Calculated properties

At the r2SCAN level, Ti8Ni3Pd [P4/mmm] shows an elastic constant (C11) of 247 GPa, an elastic constant (C12) of 89.8 GPa, an elastic constant (C13) of 129 GPa, an elastic constant (C33) of 178 GPa, an elastic constant (C44) of 80.0 GPa and an elastic constant (C66) of 59.9 GPa.

At the r2SCAN level, WMg2SrN4 [Pmn2_1] shows an elastic constant (C44) of 33.8 GPa, an elastic constant (C55) of 66.6 GPa and an elastic constant (C66) of 67.9 GPa.

At the r2SCAN level, Cu4IrLa [Cmmm] shows an elastic constant (C44) of 67.5 GPa, an elastic constant (C55) of 41.9 GPa and an elastic constant (C66) of 61.3 GPa.

At the r2SCAN level, CsCl-type RuSi shows an elastic constant (C11) of 549 GPa, an elastic constant (C12) of 148 GPa and an elastic constant (C44) of 82.8 GPa.

At the r2SCAN level, InAu4GeSb2 [Fmmm] shows an elastic constant (C11) of 111 GPa, an elastic constant (C12) of 103 GPa, an elastic constant (C13) of 50.4 GPa, an elastic constant (C22) of 113 GPa, an elastic constant (C23) of 49.9 GPa and an elastic constant (C33) of 151 GPa.

According to r2SCAN, Al2Ag4Sc3 [C2/m] has an elastic constant (C11) of 139 GPa, an elastic constant (C12) of 71.6 GPa, an elastic constant (C13) of 60.3 GPa, an elastic constant (C22) of 178 GPa, an elastic constant (C23) of 63.7 GPa and an elastic constant (C33) of 123 GPa.

According to r2SCAN, SrLaO4 [Cm] has an elastic constant (C46) of -0.8 GPa.

At the r2SCAN level, Li3GaGeO5 [Pna21] shows an elastic constant (C44) of 51.5 GPa, an elastic constant (C55) of 46.3 GPa and an elastic constant (C66) of 45.1 GPa.

At the r2SCAN+rVV10 level, Cu2C4N2H4SI2 [P-1] shows an elastic constant (C44) of 10.3 GPa, an elastic constant (C55) of 8.9 GPa, an elastic constant (C66) of 7.5 GPa, an elastic constant (C14) of -1.2 GPa, an elastic constant (C15) of -0.5 GPa and an elastic constant (C16) of -3.0 GPa.

At the r2SCAN level, Au3Sc3Sb4 [I-43d] shows an elastic constant (C11) of 144 GPa, an elastic constant (C12) of 63.3 GPa and an elastic constant (C44) of 32.0 GPa.

At the r2SCAN+U+rVV10 level, Pd2CoO6 [P-31m] shows an elastic constant (C11) of 351 GPa, an elastic constant (C12) of 90.1 GPa, an elastic constant (C13) of 28.4 GPa, an elastic constant (C33) of 47.9 GPa, an elastic constant (C44) of 17.3 GPa and an elastic constant (C15) of 12.1 GPa.

At the r2SCAN+rVV10 level, Cu2MnSnTeSe3 [Cm] shows an elastic constant (C46) of -0.4 GPa.